LaYIrGe₂ in C2/m, monoclinic; DFT (r2SCAN); ε2^inter(3 eV): 12; ε2^inter(5 eV): 10
Ti5Ta5Si6 in Amm2; DFT (r2SCAN); ε2^inter(3 eV): 14; ε2^inter(5 eV): 9.7
Mg₄In₄Sn in I4/mmm, tetragonal; DFT (r2SCAN); ε2^inter(0.5 eV): 136; ε2^inter(0.75 eV): 73; ε2^inter(1 eV): 62; ε2^inter(1.25 eV): 55; ε2^inter(1.5 eV): 38; ε2^inter(2 eV): 25
Ca₂Pt₄Ga₃Ge in P4̄m2, tetragonal; DFT (r2SCAN); ε2^inter(0.5 eV): 85; ε2^inter(0.75 eV): 52; ε2^inter(1 eV): 49; ε2^inter(1.25 eV): 44; ε2^inter(1.5 eV): 32; ε2^inter(2 eV): 16
Ca₃PtAl₃Si₂ in P6̄2m, hexagonal; DFT (r2SCAN); ε2^inter(0.5 eV): 12; ε2^inter(0.75 eV): 6.7; ε2^inter(1 eV): 8.8; ε2^inter(1.25 eV): 17; ε2^inter(1.5 eV): 29; ε2^inter(2 eV): 22
CaMg₂Pd₄Sn in R3̄m, rhombohedral; DFT (r2SCAN); ε2^inter(0.5 eV): 42; ε2^inter(0.75 eV): 36; ε2^inter(1 eV): 24; ε2^inter(1.25 eV): 22; ε2^inter(1.5 eV): 15; ε2^inter(2 eV): 11
MnCo in R-3m; DFT (r2SCAN); ε2^inter(0.5 eV): 58; ε2^inter(0.75 eV): 60; ε2^inter(1 eV): 57; ε2^inter(1.25 eV): 31; ε2^inter(1.5 eV): 26; ε2^inter(2 eV): 21
CaYbPBr in R3m; r²SCAN+rVV10; ε2^inter(3 eV): 4.9; ε2^inter(5 eV): 4.9
SbAs in C2/m, monoclinic; r²SCAN+rVV10; ε2^inter(0.5 eV): 7.7; ε2^inter(0.75 eV): 9.9; ε2^inter(1 eV): 8.7; ε2^inter(1.25 eV): 8.5; ε2^inter(1.5 eV): 12; ε2^inter(2 eV): 22
TcO₂F in Imma, orthorhombic; DFT (r2SCAN); ε2^inter(0.5 eV): 6.1; ε2^inter(0.75 eV): 2.0; ε2^inter(1 eV): 5.0; ε2^inter(1.25 eV): 7.9; ε2^inter(1.5 eV): 5.2; ε2^inter(2 eV): 2.8
SrNi₂Sn₂ in C2/m, monoclinic; DFT (r2SCAN); ε2^inter(0.5 eV): 32; ε2^inter(0.75 eV): 30; ε2^inter(1 eV): 25; ε2^inter(1.25 eV): 24; ε2^inter(1.5 eV): 20; ε2^inter(2 eV): 11
D019 MoRh3 in P63/mmc; DFT (r2SCAN); ε2^inter(0.5 eV): 69; ε2^inter(0.75 eV): 60; ε2^inter(1 eV): 47; ε2^inter(1.25 eV): 47; ε2^inter(1.5 eV): 54; ε2^inter(2 eV): 57
Hf₄CN in I4₁md, tetragonal; DFT (r2SCAN); ε2^inter(0.5 eV): 31; ε2^inter(0.75 eV): 18; ε2^inter(1 eV): 19; ε2^inter(1.25 eV): 16; ε2^inter(1.5 eV): 16; ε2^inter(2 eV): 13
Ti₃AuH₃ in Pm3̄n, cubic; DFT (r2SCAN); ε2^inter(3 eV): 9.6; ε2^inter(5 eV): 8.2
LaYScMg in F4̄3m, cubic; DFT (r2SCAN); ε2^inter(3 eV): 11; ε2^inter(5 eV): 3.8
Mn₂Ir₆B in Fm3̄m, cubic; DFT (r2SCAN); ε2^inter(0.5 eV): 138; ε2^inter(0.75 eV): 88; ε2^inter(1 eV): 51; ε2^inter(1.25 eV): 39; ε2^inter(1.5 eV): 28; ε2^inter(2 eV): 23
Ta₂NbIn in P4/mmm, tetragonal; DFT (r2SCAN); ε2^inter(0.5 eV): 47; ε2^inter(0.75 eV): 38; ε2^inter(1 eV): 37; ε2^inter(1.25 eV): 38; ε2^inter(1.5 eV): 35; ε2^inter(2 eV): 26
Mg₅Rh₂Au in Pbam, orthorhombic; DFT (r2SCAN); ε2^inter(3 eV): 13; ε2^inter(5 eV): 3.8
Mg₃ZrRh₄ in R3̄m, rhombohedral; DFT (r2SCAN); ε2^inter(0.5 eV): 27; ε2^inter(0.75 eV): 53; ε2^inter(1 eV): 23; ε2^inter(1.25 eV): 20; ε2^inter(1.5 eV): 23; ε2^inter(2 eV): 15
In₇GaBi₄ in C2/m, monoclinic; r²SCAN+rVV10; ε2^inter(0.5 eV): 150; ε2^inter(0.75 eV): 82; ε2^inter(1 eV): 53; ε2^inter(1.25 eV): 38; ε2^inter(1.5 eV): 28; ε2^inter(2 eV): 21
YIn₂Al in P4/mmm, tetragonal; DFT (r2SCAN); ε2^inter(0.5 eV): 23; ε2^inter(0.75 eV): 12; ε2^inter(1 eV): 17; ε2^inter(1.25 eV): 34; ε2^inter(1.5 eV): 42; ε2^inter(2 eV): 36
HfCo₃B₂ in P6/mmm, hexagonal; DFT (r2SCAN); ε2^inter(3 eV): 13; ε2^inter(5 eV): 8.6
SrLaAuGe in F-43m; DFT (r2SCAN); ε2^inter(3 eV): 6.9; ε2^inter(5 eV): 6.2
Pt₇SnSi₂ in I4/mmm, tetragonal; DFT (r2SCAN); ε2^inter(3 eV): 15; ε2^inter(5 eV): 7.7